When trigonal Pd2Tl3 in No. 164 is calculated with MACE-MPA-0 (machine-learned potential), the conventional cell volume (5 atoms) is 116.4 Å³.

We ran r2SCAN+U on cubic Ac2CoFeO6 in No. 225 and found that its unit cell volume (Z = 4) is 480.0 Å³ and its volume per atom is 12.00 Å³.

We ran r2SCAN+rVV10 on monoclinic KC2N2I in No. 12 and found that its unit cell volume is 283.9 Å³, its number of formula units Z is 2 and its volume per atom is 23.66 Å³.

When WMoC in P-3m1 is calculated with DFT-PBEsol, the conventional cell volume (6 atoms) is 73.88 Å³.